Calculated properties

r²SCAN+U+rVV10 run on rhombohedral MnSn3Br8 (R-3m, No. 166) finished: energy separation to the next valence band of the same spin = 0.00 eV
r²SCAN+U+rVV10 run on hexagonal FrVCl3 (P63/mmc, No. 194) finished: highest spin moment in any atom-centred sphere = 2.44 μ_B, E(best non-AM order) − E(best AM order) = -0.3 meV per magnetic atom
r²SCAN+rVV10 run on monoclinic Ge(SO4)2 (C2/c, No. 15), at a temperature of 300 K finished: κL,a = 3.0 W m⁻¹ K⁻¹, κ_lat (b axis) = 1.0 W m⁻¹ K⁻¹, lattice thermal conductivity along [001] = 6.9 W m⁻¹ K⁻¹
r2SCAN meta-GGA run on Ba2PtHfO6 (Fm-3m) finished: incompressibility = 178 GPa